Computed values

r2SCAN+rVV10 run on Mn₂TiS₆ in C2/m finished: net spin moment = 0.00 μ_B/atom